| formula | symmetry | functional | formation energy [eV per atom] |
|---|---|---|---|
| Mg8S3O2SeTe2 | Pmm2 | DFT-PBEsol | -1.38 |